In2RuCoLa6 (Fm-3m) by r2SCAN => reflectivity for light of wavelength 450 nm 47 %, reflectivity for light of wavelength 550 nm 52 %, reflectivity for light of wavelength 633 nm 53 %, reflectivity for light of wavelength 650 nm 55 %
Fe57Ni27Ta16 glass by r2SCAN (remark: a learned potential made the glass; some cells are partly ordered) => harmonic vibrational heat capacity per unit mass at 100 K 0.190 kJ/(kg K), harmonic vibrational heat capacity per unit mass at 150 K 0.249 kJ/(kg K), harmonic vibrational heat capacity per unit mass at 200 K 0.278 kJ/(kg K), harmonic vibrational heat capacity per unit mass at 250 K 0.294 kJ/(kg K), harmonic vibrational heat capacity per unit mass at room temperature 0.303 kJ/(kg K), harmonic vibrational heat capacity per unit mass at 400 K 0.312 kJ/(kg K)
Ga2MoO6 (Pbcn) by r2SCAN => formation energy -2.0 eV per atom
HfAg (P4/nmm) by rVV10 => volume 20 A^3/atom
Pd9Te4 (P21/c), (011) surface by r2SCAN => surface energy 0.8 J/m2
PaOSeCl (R3m) by r2SCAN+rVV10 => EFG tensor eigenvalue Vzz for Se 6.74 ×10²¹ V/m², EFG asymmetry parameter η at the Se site 0.00, EFG tensor eigenvalue Vzz for Cl 3.35 ×10²¹ V/m², EFG asymmetry parameter η at the Cl site 0.00, magnitude of the Cl quadrupole coupling constant 6.62 MHz, highest Cl NQR frequency 3.31 MHz
Na4TlCl5 (Immm) by vdW-DF-cx => frequency of the lowest Γ-point optical mode (negative values denote imaginary frequencies) 29.98 cm-1
TaCrMn2O6 (R32) by r2SCAN+U => net spin moment 0.0 μB/atom
HgNa2OBr2 (Cmcm) by r2SCAN+rVV10 shifted to the HSE06 gap => long-wavelength index of refraction 1.77, electronic dielectric constant 3.12, real part of the complex refractive index at 589 nm 1.81, Δn (long-wavelength limit) 0.108, optical birefringence at 589 nm 0.118, νd 26
Hf4LaN6 (Cmcm), V(N) (q = 0) center, N-rich by r2SCAN => formation energy E_f 4.1 eV
AlZr6N (R-3) by r2SCAN => elastic stiffness constant C15 -16.8 GPa
Al2Sn2Se3S (Fmm2), -1.5% uniaxial strain along [010] by LAK => N(E) within ~0.2 eV of EF 0.241 states/eV per atom
Nb2TiZnO8 (C2/c) by r2SCAN+rVV10 => modulus of rigidity (G) 72 GPa, Young's modulus E 192 GPa
Sc2PBi (R3m), (11-20) surface plane, 7.4 Å film by HSE06 (remark: doubtful) => E_vac − EF 3.9 eV
Ti3Al (P63/mmc) by r2SCAN => optical dielectric constant (real part, 633 nm) 5.1, imaginary part of the relative permittivity at 633 nm 25
Nb3Zr (Immm), (010) surface plane by r2SCAN => surface energy 1.9 J/m2
NiAs-type chromium monoselenide (P6_3/mmc), (0001) surface plane, terminated by half a layer of Se, with Cr beneath by r2SCAN => on-site magnetic moment μ of the outermost Cr atoms 3.56 Bohr magnetons
Sr3Al2Sn2 (Immm) by r2SCAN with spin–orbit coupling (remark: The undoped crystal's own electrons and holes change the coefficient by 10 μV/K or more up to 10²¹ per cm³ at 300 K, up to 10²¹ at 600 K and up to 10²¹ at 900 K, and the second set's often at heavier doping and lower temperature too. Those values, of which some even have their sign reversed, hang on the overlap, and on giving electrons and holes the same relaxation time. r2SCAN can close a real gap. HSE06 gives these bands no gap) => intrinsic Scc(300 K) -10 uV/K, intrinsic Scc(600 K) -25 uV/K, intrinsic Scc(900 K) -45 uV/K
AlMg on amorphous HfO2 by r2SCAN (remark: a learned potential made the glass; this method failed a lab check: effective work function on HfO₂) => metal gate effective work function 3.43 eV
CuIn2AsTe2 (I-4m2) by r2SCAN with spin–orbit coupling (remark: The undoped crystal's own electrons and holes change the coefficient by 10 μV/K or more up to 10¹⁹ per cm³ at 300 K, up to 10¹⁹ at 600 K and up to 10²⁰ at 900 K, and the second set's often at heavier doping and lower temperature too. Those values, of which some even have their sign reversed, hang on the gap, and on giving electrons and holes the same relaxation time. r2SCAN usually makes a gap too narrow. HSE06 gives these bands a gap of 0.44 eV) => 300 K intrinsic carrier concentration 3.1e+17 cm⁻³, 600 K intrinsic carrier concentration 1.9e+18 cm⁻³, 900 K intrinsic carrier concentration 6.1e+18 cm⁻³
Al2Ir3Sc (P4/mmm) by r2SCAN => bulk resistivity times mean free path along the axis where the product is largest 22.4 ×10⁻¹⁶ Ω m²
Sn2Pd3La2 (C2/m) by r2SCAN => EFG tensor eigenvalue Vzz for La 6.87 ×10²¹ V/m², EFG asymmetry parameter η at the La site 0.32, magnitude of the La quadrupole coupling constant 34.2 MHz, highest La NQR frequency 7.25 MHz, EFG tensor eigenvalue Vzz for Sn -13.9 ×10²¹ V/m², EFG asymmetry parameter η at the Sn site 0.32
C20H25NO5 (P1) by r2SCAN+rVV10 => average Bader volume per C atom 8.1 Å^3, average Bader volume per H atom 6.7 Å^3, average Bader volume per O atom 13.8 Å^3, average Bader volume per N atom 11.4 Å^3
Zr2HfC2 (C2/c), (11-1) surface plane by r2SCAN => surface energy 2.1 J/m2
LaTlTeS (R-3m) by r2SCAN shifted to the HSE06 gap with spin–orbit coupling => refractive index at 589 nm (E ⊥ c) 3.58, RI at 589 nm (along c) 3.75
Ni2IrNb3 (P4/mmm) by LDA => volume 14 A^3/atom
MgNbIr2 (P4/mmm) by r2SCAN => modulus of rigidity (G) 79.4 GPa, Young's modulus E 207 GPa, Poisson's ratio σ 0.30, mass density 13.4 g/cm3, hydrostatic bulk modulus 174 GPa, universal anisotropy 0.48
NbCu3Se3S (R3m) by r2SCAN with spin–orbit coupling => S (undoped, τ ∝ 1/DOS, 900 K) 300 uV/K
NaNbSeS (P63mc) by r2SCAN => root-mean-square displacement of Na along one axis at 0 K 0.066 Å, root-mean-square displacement of Nb along one axis at 0 K 0.033 Å, root-mean-square displacement of Se along one axis at 0 K 0.038 Å, root-mean-square displacement of S along one axis at 0 K 0.046 Å
CrAg3O4Cl (P4/nmm), positive charge carriers (holes) by HSE06 with spin–orbit coupling => thermoelectric power at 900 K and a carrier density of 1e+18 cm⁻³ 764 uV/K, thermoelectric power at 900 K and a carrier density of 1e+19 cm⁻³ 566 uV/K, thermoelectric power at 900 K and a carrier density of 1e+20 cm⁻³ 367 uV/K, thermoelectric power at 900 K and a carrier density of 1e+21 cm⁻³ 168 uV/K
C7H2NBr3 (P2_1/m) by r2SCAN+rVV10 => energy above hull (E_hull) 328 meV per atom, E_coh 5.04 eV per atom, mass density 2.71 g/cm3
Zn3YN3 (P6_3/mmc), Cr(Zn) center, site 4f at 1/3 2/3 0.63, in equilibrium with the phases into which the crystal would decompose by r2SCAN with HSE06 band edges => defect formation energy at mid-gap 1.43 eV